Calculated properties

hybrid DFT (HSE06) predicts that Re2SSeTe2 (R3m) (remark: doubtful: it includes the strain energy of another functional's geometry) has an E<sub>f</sub> of 0.01 eV/atom.

DFT (r2SCAN) predicts that monoclinic PuLiAs<sub>2</sub> (#6) has an As–As nearest-neighbor distance of 2.59 Å, a Li–As nearest-neighbor distance of 2.60 Å and a Pu–As nearest-neighbor distance of 3.00 Å.

DFT (r2SCAN) predicts that β-BaB<sub>4</sub>O<sub>7</sub>(001) (outermost layer 4 O, subsurface BaB<sub>4</sub>O<sub>3</sub>) has an energy of occupied surface states above the valence band maximum of 0.60 eV, a bulk CBM minus lowest unoccupied surface-state energy of 1.27 eV and an average surface stress (f<sub>xx</sub> + f<sub>yy</sub>)/2 (positive in tension) of 2.6 N/m.

hybrid DFT (HSE06) gives interstitial Ag in a-Al<sub>2</sub>O<sub>3</sub> (mean over sites) (remark: this method failed its lab check; a learned potential made the glass; only 3 of 6 sites gave a value) an effective correlation energy U for charge state +2 of 0.65 eV.

DFT (PBEsol) gives Ga3NAs2 (P3m1) (at 1.5 GPa) a cell length a of 3.719 Å, a unit-cell parameter c of 9.214 Å, a ρ<sub>calc</sub> of 5.613 g/cm3, an average nearest-neighbor distance ⟨d<sub>NN</sub>⟩ of 2.191 Å, a min. As–1NN distance of 2.351 Å and a maximum first-shell As–neighbour separation r<sub>max</sub> of 2.437 Å.

DFT (r2SCAN) gives orthorhombic CuNa<sub>2</sub>As (#63) a Pugh's ratio B/G of 1.63, a compressional wave velocity of 4.11 km s⁻¹, a S-wave velocity V<sub>S</sub> of 2.39 km s⁻¹, an average elastic wave velocity v<sub>m</sub> of 2.65 km s⁻¹, a T<sub>D</sub> of 287 K and a minimum lattice thermal conductivity κ<sub>min</sub> of 0.66 W/m-K.

r²SCAN shifted to the HSE06 gap gives trigonal RbAg<sub>3</sub>CdC<sub>6</sub>N<sub>6</sub> (#149) a long-wavelength refractive index of 1.72, a high-frequency dielectric constant ε<sub>∞</sub> of 2.94, an index of refraction n for 589 nm light of 1.76, a static electronic birefringence of 0.115, a refractive-index anisotropy at 589 nm of 0.101 and a V<sub>d</sub> of 20.

DFT (r2SCAN) predicts that a neutral Se vacancy in Sc2SeS2 (Immm) (Se-rich) has a defect formation energy without geometry optimisation of 4.49 eV and a total magnetic moment change ΔM of 0.0 Bohr magnetons.

DD-RSH-CAM predicts that V on Sm's site in RbSmO2 (R-3m) (remark: further charges may be stable; 4f levels left out) has a (2+/+) CTL below the CBM of 4.39 eV, a (+/0) CTL above the VBM of 3.07 eV, a (+/0) CTL below the CBM of 3.45 eV, a (0/−) CTL above the VBM of 4.87 eV and a (0/−) CTL below the CBM of 1.65 eV.

r²SCAN+D3(BJ) gives CHF3 (P63) (at 3 GPa) a theoretical minimum vertical band gap of 10.89 eV.

r²SCAN+rVV10 predicts that monoclinic C<sub>4</sub>H<sub>16</sub>As<sub>2</sub>N<sub>2</sub>O<sub>8</sub> (#14) has an E<sub>hull</sub> of 134 meV atom⁻¹, an atomisation energy per atom of 4.03 eV/atom and a ρ<sub>calc</sub> of 2.29 g/cm3.

r²SCAN+rVV10 with HSE06 band edges gives As on the In site in monoclinic Ga<sub>2</sub>InAs<sub>3</sub> (#9) (in the growth that favours it most) a midgap formation energy of 1.50 eV.

hybrid DFT (HSE06) predicts that orthorhombic RhBaSiGe<sub>2</sub> (#42) has a DOS within ~0.4 eV of E<sub>F</sub> of 0.349 states/eV per atom and a BaRhGe<sub>3</sub>–BaRhSi<sub>3</sub> mixing energy (I4mm endmembers as reference) of 17.54 meV atom⁻¹.

HSE06 + spin-orbit coupling gives conduction electrons in tetragonal MgAg<sub>2</sub>SiS<sub>4</sub> (#82) a maximum PF/τ at 300 K of 2.0 ×10¹⁰ W/(m K² s), a maximum PF/τ at 600 K of 5.6 ×10¹⁰ W/(m K² s) and a maximum PF/τ at 900 K of 9.9 ×10¹⁰ W/(m K² s).

DFT (r2SCAN) predicts that orthorhombic Pt<sub>3</sub>PdGe<sub>2</sub> (#26) has a hyperbolic bandwidth of 0.08 eV and a ⟨ε<sub>2</sub>^inter⟩ (800–2500 nm) of 29.

DFT (r2SCAN) gives orthorhombic AlPt<sub>5</sub>Sc<sub>2</sub> (#55) a magnetic moment of 0.00 μB/atom.